Computed values

Within PET-OMat-S (machine-learned potential), monoclinic Hf3CoBi (space group P21/m) is found to have a unit cell volume of 215.4 Å³, a number of formula units Z of 2 and a volume per atom of 21.54 Å³.